Simulation summary

r2SCAN+rVV10 with HSE06 band edges gives cubic CdS(110) with a hexagonal MoSe₂(0001) overlayer a valence-band edge of MoSe₂ above that of CdS of 1.02 eV and a conduction-band edge of MoSe₂ above that of CdS of 0.31 eV. r2SCAN+rVV10 gives Sr₆Sb₂PSe in P2₁/c, #14 a net spin moment of 0.10 μ_B/atom.